At the a fit to the RPA's screening (on r2SCAN's bands) level, RbSb3Se5 (space group P21/c) shows an inverse screening length of 1.16 Å⁻¹.
At the r2SCAN meta-GGA level, Cl₃Cs₃O₈S₂Sn₂ (space group C2/m, no. 12) shows an elastic tensor component C11 of 27.1 GPa, an elastic tensor component C12 of 11.9 GPa, an elastic tensor component C13 of 12.3 GPa, an elastic tensor component C22 of 52.4 GPa, an elastic tensor component C23 of 11.1 GPa and an elastic tensor component C33 of 32.0 GPa.
According to r2SCAN+U, NiO₃Sn (space group R-3, no. 148) has a heat capacity per unit mass at constant volume and 298 K of 0.423 kJ/(kg K).
According to r2SCAN+rVV10, AuSn₃Te₄ (space group R3m, no. 160) has an interband imaginary permittivity ε″ at 0.5 eV of 38, an interband imaginary permittivity ε″ at 0.75 eV of 27, an interband imaginary permittivity ε″ at 1 eV of 9.5, an interband imaginary permittivity ε″ at 1.25 eV of 16, an interband imaginary permittivity ε″ at 1.5 eV of 24 and an interband imaginary permittivity ε″ at 2 eV of 40.
At the r2SCAN meta-GGA level, Ag₂BeGeSe₄ (space group I-4, no. 82) (evaluated at temperature T = 300 K) shows a size of cubic forces relative to harmonic forces in per cent for classical thermal motion of 21, a % of heat-carrying phonon scattering from 4ph processes of 31 and a coherences' conductivity κC as a percentage of total lattice thermal conductivity of 16.
According to M06-SX, NbO₆Pb₂Y (space group C2/m, no. 12) has a calculated minimum vertical band gap of 3.494 eV and a median of the energy distribution of optical transitions of 7.283 eV.
According to r2SCAN meta-GGA, orthorhombic MnNiGe (space group Pnma) has a stabilisation energy of spiral magnetic order with respect to the lowest-energy collinear order of 0.0 meV per magnetic atom, a twist rate of the spin spiral of 0 ° per nm, a deviation from collinearity of the nearest mutually rotated spins in the spin spiral of 0.00 degrees and a portion of the energy cost of twisting the magnetic order offset by frustrated couplings of 100 %.
According to r2SCAN meta-GGA, the (110) surface plane of As₄BeGaInSn (space group I-4, no. 82) has an E_surf of 0.73 J m-2.